We ran r²SCAN+U on NiScF₅ in No. 15 (at a temperature of 300 K) and found that its median mean free path of heat carriers is 6.8 nm, its median velocity of the phonons responsible for heat conduction is 3.2 km s⁻¹ and its τ_median of heat-conducting phonons is 1.9 ps.

When V on Sn's site in Ag2SnTeSe2 in Cmc21 (in the growth that favours it most) is calculated with r²SCAN+rVV10 with HSE06 band edges, the formation energy E_f of the defect with charge +1 for a Fermi level at the top of the valence band is 0.84 eV, the formation energy E_f of the defect with charge 0 for a Fermi level at the top of the valence band is 0.73 eV and the formation energy E_f of the defect with charge -1 for a Fermi level at the top of the valence band is 1.42 eV.

We ran r²SCAN on CuZrNS in No. 166 and found that its shear modulus μ is 59 GPa and its Young's modulus E is 156 GPa.

We ran r²SCAN with HSE06 band edges on Al(Ti) in Cs₃LiTi₇O₁₆ in No. 1 (Wyck. 1a, frac. coords. 0.2 0.1 0.62) and found that its spectral width of the emission at T = 300 K (e⁻ capture, initial q = 0) is 0.74 eV.

When ordered PbCd₂S₀.₅Se₂.₅ in No. 156 is calculated with r²SCAN, the harmonic mean of the directional hole effective masses is 1.337 mₑ.

When a neutral Zn vacancy in ilmenite-type ZnTiO3 in R-3 (Zn-rich) is calculated with r²SCAN, the formation energy E_f is 6.34 eV.

When ordered Si₀.₂₅Ge₀.₇₅ in No. 156 ((0001) in-plane biaxial strain of +3%, no out-of-plane cell relaxation) is calculated with PET-MAD-S 1.6 (machine-learned potential), the E_strained − E_unstrained is 20.01 meV/atom and the mean biaxial stress (tension positive) is 4.493 GPa.

We ran r²SCAN on Cr₃CP in No. 63 and found that its highest magnetic moment on any atom is 2.25 Bohr magnetons, its Js is 0.00 T, its magnitude of the spin polarisation of the Fermi-level density of states is 0.00 % and its energy change from FM to the most stable non-FM ordering is -85 meV per magnetic atom.